Computed values

rVV10 run on AuNO2F6 [#10] finished: unit cell volume = 131.3 Å³, number of atoms in the cell = 10
r2SCAN meta-GGA run on LaMgCu2 [P63/mmc] finished: unit cell volume (Z = 2) = 166.9 Å³
PET-MAD-S 1.6+D3(BJ) (machine-learned potential) run on ZnCdF4 [#65] finished: unit cell volume = 158.7 Å³, number of atoms in the cell = 12
r2SCAN meta-GGA run on RbPbThF7 [P21/m] finished: unit cell volume = 349.6 Å³, number of formula units Z = 2
DFT (PBEsol) run on CuKI2 [#122] (remark: doubtful: it relaxed to a cell whose proportions differ from the given one's by over 8%) finished: unit cell volume = 539.8 Å³, number of formula units Z = 4
PET-OMat-S (machine-learned potential) run on NiMo2 [Fm-3m] finished: unit cell volume (Z = 4) = 189.2 Å³, volume per atom = 15.76 Å³
r2SCAN meta-GGA run on NbZrSr2O6 [#12] finished: unit cell volume = 270.4 Å³, number of formula units Z = 2
PBE+U run on cubic perovskite TiSrO3 finished: unit cell volume (5 atoms) = 61.82 Å³, volume per atom = 12.36 Å³